DFT results

GeSi in P-6m2, No. 187
functional: SevenNet-l3i5 (machine-learned potential)
unit cell volume: 87.93 Å³
number of atoms in the cell: 4

CoN32Si14Tc in P-1, No. 2
functional: DFT-r2SCAN
cell volume: 360.0 Å³
number of formula units Z: 1
volume per atom: 7.500 Å³

Bi4Te3Se3 in Pmn21
functional: r2SCAN+rVV10
conventional cell volume (20 atoms): 645.8 Å³

Cr3FeLi3O8 in P-1, No. 2
functional: PBE+U
conventional cell volume: 147.8 Å³
number of formula units Z: 1

Cd5OS4 in I-4m2
functional: DFT-r2SCAN
volume of the conventional unit cell: 463.0 Å³
number of formula units Z: 2

Ti4Nb4Zn in I4/mmm
functional: DFT-PBEsol
cell volume: 296.3 Å³
number of atoms in the cell: 18
volume per atom: 16.46 Å³

CdHgSTe in Cm, No. 8
functional: Stillinger-Weber (force field)
unit cell volume (16 atoms): 465.2 Å³

S3SeW2 in R3m, No. 160
functional: PBE+D3(BJ)
unit cell volume (hexagonal axes): 322.9 Å³
number of formula units Z: 3

Ag5Hf in P4/mmm, No. 123
functional: SCAN+rVV10
unit cell volume (Z = 1): 104.6 Å³
volume per atom: 17.43 Å³

CoMn in P3m1, No. 156
functional: DFT-PBEsol
unit cell volume (Z = 2): 40.76 Å³
volume per atom: 10.19 Å³

LaNi2PN in Cmcm
functional: DFT-r2SCAN
cell volume V (20 atoms): 274.4 Å³

InN6Sc3Y2 in Cm, No. 8
functional: PET-OMat-S (machine-learned potential)
volume of the unit cell: 308.7 Å³
number of formula units Z: 2

caesium hexafluoroplatinate(IV) in P-3m1, No. 164
functional: DFT-PBE
cell volume V (Z = 1): 183.7 Å³
volume per atom: 20.41 Å³

α-copper(II) diphosphate
functional: r2SCAN+rVV10
unit cell volume (44 atoms): 482.2 Å³

Pt6TiV2 in Immm, No. 71
functional: DFT-r2SCAN
volume of the conventional unit cell: 266.0 Å³
number of formula units Z: 2

AlGe2Ni2Ta in I4mm, No. 107
functional: DFT-HSE06
unit cell volume (Z = 4): 324.2 Å³

H2SeTh in Pmmn, No. 59
functional: DFT-r2SCAN
unit-cell volume: 119.1 Å³
number of atoms in the cell: 8

Al2CaMgN6Si2 in P1, No. 1
functional: DFT-r2SCAN
unit cell volume: 133.7 Å³
number of formula units Z: 1

Gd2I4S2Sn in C2/m, No. 12
functional: r2SCAN+rVV10
unit cell volume: 614.0 Å³
number of atoms in the cell: 18
volume per atom: 34.11 Å³

MoZnAl2 in I4/mmm
functional: DFT-PBEsol
conventional cell volume: 116.1 Å³
number of atoms in the cell: 8
volume per atom: 14.51 Å³

Ni3AlAg2Cu9 in Cm
functional: DFT-PBEsol
volume of the unit cell: 361.9 Å³
number of formula units Z: 2

HfN4Nb4O8Ti in Pc, No. 7
functional: DFT-HSE06
volume of the conventional unit cell: 383.0 Å³
number of atoms in the cell: 36
volume per atom: 10.64 Å³

MgZnSb in P-3m1
functional: DFT-HSE06
unit cell volume: 160.3 Å³
number of formula units Z: 2

CsF5 in Imm2, No. 44
functional: DFT-r2SCAN
unit cell volume: 214.4 Å³
number of formula units Z: 2

Nb4O5 in I4/m, No. 87
functional: DFT-PBEsol
volume of the unit cell (18 atoms): 193.2 Å³

S2SeSn4Te in Cm, No. 8
functional: DFT-r2SCAN
unit-cell volume: 452.0 Å³
number of formula units Z: 2
volume per atom: 28.25 Å³

tetragonal strontium titanium trioxide
functional: MACE-MPA-0+D3(BJ) (machine-learned potential)
cell volume V (Z = 4): 240.1 Å³
volume per atom: 12.00 Å³

Al3BN4 in P-43m, No. 215
functional: DFT-r2SCAN
volume of the conventional unit cell: 73.69 Å³
number of formula units Z: 1

Ba2ZrS4 in I4/mmm
functional: DFT-HSE06
cell volume V: 389.3 Å³
number of atoms in the cell: 14

InPd3Sb6Sn2 in R-3, No. 148
functional: DFT-r2SCAN
conventional cell volume (hexagonal axes): 893.1 Å³
number of formula units Z: 3

Al3Gd2LaTe6 in P1, No. 1
functional: DFT-r2SCAN
unit cell volume: 337.3 Å³
number of atoms in the cell: 12

CoGe2HfSi2 in R3m, No. 160
functional: AM05
unit cell volume (hexagonal axes): 285.9 Å³
number of atoms in the cell: 18